formula & symmetry & functional & result \\
\hline
PtNi5 & Cmmm & r²SCAN & unit cell volume (12 atoms) 137.2 Å³ \\
W7Ag & Cmmm & MACE-MPA-0 (machine-learned potential) & unit cell volume (16 atoms) 258.9 Å³ \\
Hg6S3SeTe2 & P3m1 & Stillinger-Weber (force field) & unit cell volume (Z = 1) 337.7 Å³ \\
Na2Zn2S3 & P21/c & HSE & unit cell volume 303.5 Å³; number of formula units Z 2 \\